Formula & Space group & System & Functional & Remark & Result \\
\hline
zinc-blende InSb & F-43m & - & HSE06 with spin-orbit coupling & - & HSE06 direct–fundamental gap difference including SOC 0.00 eV; spin–orbit lowering of the HSE06 gap Eg 0.27 eV \\
BeSi2C2 & R3m, no. 160 & - & r2SCAN meta-GGA & - & heat of formation 0.1 eV per atom \\
ZnC8O4F4·4H2O & P-1, no. 2 & positive charge carriers (holes) & HSE06+SOC & The holes are so heavy that they may hop rather than move in bands, which the calculation assumes & largest ratio of power factor to scattering time at 300 K 4.0 ×10¹⁰ W/(m K² s); largest ratio of power factor to scattering time at 600 K 3.1 ×10¹⁰ W/(m K² s); largest ratio of power factor to scattering time at 900 K 2.4 ×10¹⁰ W/(m K² s) \\
Pmn21 Te2SO7(110) with a P63mc MgTe(10-10) overlayer & - & - & r²SCAN+rVV10 with HSE06 band edges & - & barrier height for holes going from MgTe to Te2SO7 2.33 eV; barrier height for electrons going from Te2SO7 to MgTe 0.618 eV \\